{"compound": "ordered Zn0.25Hg0.75Te", "space_group": "Amm2", "method": "PBEsol", "lowest zone-center optical phonon frequency (negative if imaginary) [cm-1]": 16.29}
{"compound": "CsYSeTe", "space_group": "R3m", "method": "PBEsol", "remark": "doubtful", "hole effective mass m_h* harmonically averaged over directions [m_e]": 0.423}
{"compound": "LaAuGa", "space_group": "Pnma", "method": "r²SCAN", "occupation n_5d per La atom": 2.1, "La 5d-band center vs. E_F (occupied states) [eV]": -2.47, "occupation n_4f per La atom": 0.2, "La 4f-band center vs. E_F (occupied states) [eV]": -1.73, "occupation n_5d per Au atom": 9.5, "Au 5d-band center vs. E_F (occupied states) [eV]": -4.88}
{"compound": "(100) alpha-dilanthanum trisulfide surface", "system": "S-terminated, with S and LaS beneath, from the bulk band edges", "method": "r2SCAN+rVV10", "E_vac − E_VBM [eV]": 6.08}
{"compound": "NbW3Fe8", "space_group": "P3m1", "method": "r²SCAN", "density of states at the Fermi energy including spin-orbit interaction [per eV per atom]": 0.58, "cohesive energy per atom with spin-orbit coupling (SOC) [eV atom⁻¹]": 5.40}
{"compound": "Pd(110)/1L InSe contact", "method": "r2SCAN+rVV10", "unrelaxed work of adhesion [J/m²]": 1.368, "vertical separation d_z at the interface [Å]": 1.95, "WF of the contact [eV]": 4.796}
{"compound": "YZr2Zn", "space_group": "Immm", "method": "r²SCAN", "width of the photon-energy range with hyperbolic dispersion [eV]": 0.00, "average interband contribution to Im(ε) in the 800–2500 nm range": 34}
{"compound": "La3Ru2Si3", "space_group": "C2/m", "method": "r²SCAN", "mass density [g cm⁻³]": 6.259, "mean nearest-neighbour (NN) spacing [Å]": 2.673, "unit cell dimension a [Å]": 16.25, "b-axis lattice constant [Å]": 4.408, "cell parameter along the c axis [Å]": 5.315, "conventional-cell β [°]": 101.5}